DFT results

compound, symmetry, case, method, result, measured
rhombohedral GaBAs₂, "R3m, no. 160", -, PBEsol, lowest optical phonon at the zone centre (negative if imaginary) 81.43 cm⁻¹; mean linear thermal expansion coefficient at 300 K 6.168 10⁻⁶/K; thermal expansion coefficient across the c axis at 300 K 6.636 10⁻⁶/K; thermal expansion coefficient along the c axis at 300 K 5.232 10⁻⁶/K; mean Grüneisen parameter at 300 K 0.867; heat capacity at constant pressure at 300 K 84.80 J/(mol K), -
hexagonal LiO, -, -, PET-OMAD-S (machine-learned potential), entropy at 298.15 K 1.808 k_B per atom, "standard entropy = 58.2 J/(mol K) for Li2O2 (hexagonal, 298 K)"
CsPbF3, R3c, -, "PBEsol, quasi-harmonic to first order, at constant pressure, with the electrons' part, if any", heat capacity at constant pressure at 300 K by PBEsol 125.5 J/(mol K), -
cubic CaNaP, "F4̄3m, no. 216", -, "a learned potential, harmonic, at constant volume, on a structure that the potential relaxed and DFT didn't", harmonic heat capacity at 298 K by a learned potential 69.3 J/(mol K), -
Li2NiMnO4, P2/c, -, "harmonic phonons (r2SCAN+U, with PBEsol+U's Born charges)", ratio of the lowest phonon gap's upper edge to its lower (1 if there is no gap) by r2SCAN+U 1; zero-point energy by r2SCAN+U 71.5 meV per atom; vibrational entropy at 298 K by r2SCAN+U 121.6 J/(mol K); harmonic heat capacity at 298 K by r2SCAN+U 148.8 J/(mol K), -
SnSi2, P3m1, -, PBEsol, entropy at 298.15 K 83.16 J/(mol K), -
diamond (C), -, P = 9 GPa, PBEsol, mean linear thermal expansion coefficient at 300 K 0.906 10⁻⁶/K; mean Grüneisen parameter at 300 K 0.717; heat capacity at constant pressure at 300 K 6.099 J/(mol K); entropy at 298.15 K 2.315 J/(mol K), "C (diamond, Fd-3m) at ambient pressure: linear thermal expansion coefficient = 1 10⁻⁶/K (below 500 C), Grüneisen parameter = 1.1 (derived from expansion, compressibility and heat capacity), heat capacity = 1.46 cal/(mol K) (298.16 K), standard entropy = 0.5829 cal/(mol K) (298 K)"
cubic Tl₄Te₃, "I4̄3d, no. 220", -, "PBEsol, quasi-harmonic to first order, at constant pressure, with the electrons' part, if any", heat capacity at constant pressure at 300 K by PBEsol 186.2 J/(mol K), -